Calculated properties

Ta5Se2 [I4/mmm, No. 139] by r²SCAN+rVV10 → D(E_F) with spin-orbit interaction 0.62 per eV per atom
La4In3Sn [I4/mmm, No. 139] by r²SCAN → D(E_F) with spin-orbit interaction 0.46 per eV per atom
TiTaFeRu [P4mm, No. 99] by r²SCAN → D(E_F) with spin-orbit interaction 0.54 per eV per atom, cohesive energy including spin-orbit coupling 6.12 eV/atom
Zr2TaAl [P4/mmm, No. 123] by r²SCAN → D(E_F) with spin-orbit interaction 1.00 per eV per atom, cohesive energy including spin-orbit coupling 5.75 eV/atom
Hf2ZrC3 [P-3m1, No. 164] by r²SCAN → D(E_F) with spin-orbit interaction 0.13 per eV per atom, cohesive energy including spin-orbit coupling 7.80 eV/atom
Sc2Pt4AlSi [Amm2, No. 38] by r²SCAN → D(E_F) with spin-orbit interaction 0.27 per eV per atom, cohesive energy including spin-orbit coupling 5.80 eV/atom
La4SbAs2Se [P2/m, No. 10] by r²SCAN+rVV10 → D(E_F) with spin-orbit interaction 0.28 per eV per atom
Ni2PdPt5 [P1, No. 1] by r²SCAN → D(E_F) with spin-orbit interaction 1.03 per eV per atom
Nb4AuZnC2 [P-6m2] by r²SCAN → D(E_F) with spin-orbit interaction 0.53 per eV per atom
LaYAu3 [Cmcm, No. 63] by r²SCAN → D(E_F) with spin-orbit interaction 0.75 per eV per atom
V2WCr [P4/mmm, No. 123] by r²SCAN → D(E_F) with spin-orbit interaction 0.88 per eV per atom, cohesive energy including spin-orbit coupling 5.09 eV/atom
Ca2Y3Pt2 [C2/m, No. 12] by r²SCAN → D(E_F) with spin-orbit interaction 0.60 per eV per atom, cohesive energy including spin-orbit coupling 4.59 eV/atom
NbVAu [Cm, No. 8] by r²SCAN → D(E_F) with spin-orbit interaction 0.73 per eV per atom
TiFeRhPt [I-4m2, No. 119] by r²SCAN → D(E_F) with spin-orbit interaction 0.67 per eV per atom, cohesive energy including spin-orbit coupling 5.57 eV/atom
BaCoAuP [P4/nmm, No. 129] by r²SCAN → D(E_F) with spin-orbit interaction 0.56 per eV per atom
HfCu6Al [Pmm2, No. 25] by r²SCAN → D(E_F) with spin-orbit interaction 0.37 per eV per atom, cohesive energy including spin-orbit coupling 4.24 eV/atom
Sc2Au2Zn [P4/mbm, No. 127] by r²SCAN → D(E_F) with spin-orbit interaction 0.82 per eV per atom
Ni5GeSb [P4/mmm, No. 123] by r²SCAN → D(E_F) with spin-orbit interaction 0.48 per eV per atom
Ag2Au3Al [Cmmm, No. 65] by r²SCAN → D(E_F) with spin-orbit interaction 0.28 per eV per atom
Hf4CuZn [P4/mmm, No. 123] by r²SCAN → D(E_F) with spin-orbit interaction 0.61 per eV per atom, cohesive energy including spin-orbit coupling 5.09 eV/atom
NbMnRuIr [F-43m] by r²SCAN → D(E_F) with spin-orbit interaction 0.16 per eV per atom, cohesive energy including spin-orbit coupling 5.98 eV/atom
Na3Pb2NpSe6 [C2/m, No. 12] by r²SCAN+rVV10 → D(E_F) with spin-orbit interaction 0.33 per eV per atom
La2Pd4Ga3Sb [P-4m2, No. 115] by r²SCAN → D(E_F) with spin-orbit interaction 0.59 per eV per atom
HfCuSi [P4/nmm] by r²SCAN → D(E_F) with spin-orbit interaction 0.31 per eV per atom, cohesive energy including spin-orbit coupling 5.50 eV/atom
Hf2Rh5P [Pbam] by r²SCAN → D(E_F) with spin-orbit interaction 0.06 per eV per atom, cohesive energy including spin-orbit coupling 6.16 eV/atom
YSnSe [I4/mmm, No. 139] by r²SCAN+rVV10 → D(E_F) with spin-orbit interaction 0.38 per eV per atom
MoFeIr6 [P4/mmm, No. 123] by r²SCAN → D(E_F) with spin-orbit interaction 0.62 per eV per atom
NbMn4Pt15 [P4/mmm, No. 123] by r²SCAN → D(E_F) with spin-orbit interaction 0.67 per eV per atom, cohesive energy including spin-orbit coupling 5.37 eV/atom
Y2AgAu [P4/mmm] by r²SCAN → D(E_F) with spin-orbit interaction 0.55 per eV per atom
Li8CdTl3 [Cm] by r²SCAN → D(E_F) with spin-orbit interaction 0.31 per eV per atom
AcCoOsO6 [P312, No. 149] by r²SCAN+U → D(E_F) with spin-orbit interaction 0.07 per eV per atom
MgPt3B [R-3m, No. 166] by r²SCAN → D(E_F) with spin-orbit interaction 0.19 per eV per atom, cohesive energy including spin-orbit coupling 5.24 eV/atom